Calculated properties

r2SCAN meta-GGA gives MgNi (space group Pm3̄m) a reflection dip wavelength λ_dip of 420 nm and a reflectivity at the dip wavelength of 35 %.
r2SCAN meta-GGA predicts that LaZn₄Ge₃ (space group P4/mmm) has a reflection dip wavelength λ_dip of 540 nm and a reflectivity at the dip wavelength of 56 %.